Simulation summary

crystal, symmetry, system, method, remark, result
NbBe2, P6/mmm, -, DFT-PBEsol, -, D(E) averaged from about 0.2 eV below to about 0.2 eV above EF 0.373 states/eV per atom; avg. Fermi velocity vF 4.869 10⁵ m/s; Voigt–Reuss–Hill shear modulus 133.0 GPa; Young's modulus (Voigt–Reuss–Hill average) 314.4 GPa; elastic stiffness coefficient c11 314.6 GPa; elastic stiffness coefficient c12 33.87 GPa
Pd(001) on Pt2Si(101) (ThH2 structure), -, -, r2SCAN+rVV10, -, interfacial work of separation 3.16 J/m²; work of adhesion (capped at twice the metal surface energy) 3.16 J/m²; contact angle 60 deg; metal–substrate distance 1.45 Å
niobium ditelluride, P63/mmc, -, r2SCAN+rVV10, -, reflectance at 450 nm 37 %; reflectance at 550 nm 38 %; reflectance at 633 nm 37 %; reflectance at 650 nm 37 %
TiCs2Ge3O9, P63/m, -, DFT-r2SCAN, -, "√⟨u_c²⟩ of Cs at 298 K 0.111 Å; root mean square atomic displacement (Cs, ⊥ c, 298 K) 0.118 Å; √⟨u_c²⟩ of Ti at 298 K 0.065 Å; root mean square atomic displacement (Ti, ⊥ c, 298 K) 0.076 Å; √⟨u_c²⟩ of Ge at 298 K 0.074 Å; root mean square atomic displacement (Ge, ⊥ c, 298 K) 0.070 Å"
interface between Yb3Si5 and GaN(000-1), -, -, r2SCAN with HSE06 band edges, this method failed its lab check, n-type SBH 0.71 eV; p-type SBH 2.45 eV
Ti5MnS10, P-3m1, -, r2SCAN+rVV10, -, principal EFG component Vzz at the Mn site -2.65 ×10²¹ V/m²; asymmetry parameter η of the Mn EFG tensor 0.00; magnitude of the Mn quadrupole coupling constant 21.1 MHz; maximum manganese nuclear quadrupole resonance (NQR) frequency 6.34 MHz
CsKBi2O5, P1, -, DFT (LDA), doubtful: it includes the strain energy of another functional's geometry, Cs2Bi2O5–K2Bi2O5 mixing energy (P1 endmembers as reference) 19.62 meV atom⁻¹
Bi2GaZr3Hf3, P-62m, "(10-10) face, thickness t = 19.7 Å", r2SCAN-L, -, work function 3.6 eV
C4H5N3, C2/c, -, r2SCAN+rVV10, -, splitting of the top two valence bands 0.12 eV
Ir2NiLa, R-3m, -, DFT-r2SCAN, "metallic, and in good metals electrons carry most of the heat", "B/G 2.84; compressional wave velocity 4.41 km/s; vt 2.16 km/s; average elastic wave velocity vm 2.42 km/s; Debye temperature θD 279 K; κL,min 0.73 W m-1 K-1"
Au2AgNi, P4/mmm, -, DFT-r2SCAN, -, average interband contribution to Im(ε) in the 800–2500 nm range 59
Ga4Sc3Y2, P21/c, -, DFT-r2SCAN, -, "resistivity × MFP, worst axis 55.4 ×10⁻¹⁶ Ω m²"
Sr5Mo2P7, P-1, -, r2SCAN+rVV10, -, me* at 16° from the (010) plane normal 0.85 mₑ; me* at 17° from c 1.1 mₑ; effective mass of electrons at an angle of 8° to the normal of the (100) plane 2.1 mₑ
MnCoPt2, P4/mmm, -, DFT-r2SCAN, "metallic, and in good metals electrons carry most of the heat", "B/G 2.13; compressional wave velocity 4.58 km/s; vt 2.46 km/s; average elastic wave velocity vm 2.75 km/s; Debye temperature θD 339 K; κL,min 0.91 W m-1 K-1"
TaSbO4, Pnna, O 1s core level, DFT-HSE06, -, binding energy with respect to the top of the valence band 527.38 eV
C9H14O5, P21, -, r2SCAN+rVV10, -, pressure coefficient of the band gap dE_g/dP -54.2 meV/GPa; computed band gap volume deformation potential 0.63 eV; computed dE_g^dir/d ln V 0.36 eV; bulk modulus −V(∂P/∂V) 11.7 GPa
AlKSeS, P1, -, DFT-PBEsol, -, hole effective mass (harmonic mean over directions) 1.350 mₑ; ΔE vs. C2 order -1.688 meV atom⁻¹
ditantalum nitride, P-31m, -, r2SCAN+rVV10, -, D(E) averaged from about 0.4 eV below to about 0.4 eV above EF 0.352 states/eV per atom
Zn2AgBO4, I-42m, -, "HSE06 with spin-orbit coupling where it matters, averaged at 300 K, over all directions", -, direction-averaged hole mass from HSE06 1.45 mₑ
TaWIr6, P-6m2, -2% biaxial strain in the (0001) plane, BEEF-vdW, -, D(E) averaged from about 0.2 eV below to about 0.2 eV above EF 0.505 states/eV per atom; energy relative to the unstrained structure 26.98 meV atom⁻¹; average in-plane stress (tensile positive) -14.88 GPa
CoAsO4, C2/m, -, HSE06+D3(BJ), -, lowest zone-centre optic mode frequency (negative when imaginary) 253.1 cm⁻¹
Cd3MgSTe3, R3m, -, rMGGAC, -, CBM effective mass 0.23 mₑ
K5Sb2P2, C2/m, (100) face, DFT-r2SCAN, -, γ_surf 0.2 J/m²
Te substituting for Ge or Si at the SiO2/Si0.75Ge0.25(001) interface, -, 0.83×10¹⁴ atoms/cm², DFT-r2SCAN, another sort of site lies lower; an idealized interface; this method failed its lab check, segregation energy E_seg from the Si0.75Ge0.25 interior -0.22 eV; dopant-induced potential step at the SiO2/Si0.75Ge0.25 interface (positive when SiO2 bands rise relative to Si0.75Ge0.25) 0.13 eV
Ce4Ba3O9, R3, -, mBEEF, -, D(E) averaged from about 0.4 eV below to about 0.4 eV above EF 0.445 states/eV per atom; spin polarization near EF 99.10 %; largest local spin magnetic moment μ_spin 0.941 μB
Cr4Mo5V, P4/mmm, -, DFT-r2SCAN, -, mean Bader effective charge QB of V 0.66 e; mean Bader effective charge QB of Mo -0.27 e; mean Bader effective charge QB of Cr 0.17 e
Na3Tb2DyS6, C2/m, -, DFT-r2SCAN, 4f levels left out, energy above hull (E_hull) 0.0 meV atom⁻¹; crystal density 4.51 g/cm^3
In2ZnSiO6, R3, -, DFT (LDA), -, hole effective mass (harmonic mean over directions) 2.085 mₑ
B2 ruthenium aluminide, -, (110) face, DFT-r2SCAN, -, work function 4.8 eV
PdCaSi, P213, -, DFT-r2SCAN, -, color coordinate L* 78; a* value 0.00; CIELAB yellow-blue coordinate b* -2; metric chroma C*ab 2
Ir4InSb12, Im-3, -, DFT-r2SCAN, -, color coordinate L* 78; a* value -4; CIELAB yellow-blue coordinate b* 0.00; metric chroma C*ab 4
Al2Mg2Se3S2, P-3m1, calculated at 300 K, r2SCAN+rVV10, -, percentage ratio of third-order to harmonic forces under classical thermal sampling 19; percentage of the inverse lifetime of heat-carrying phonons due to four-phonon collisions 6; percentage contribution of tunneling to thermal conductivity 2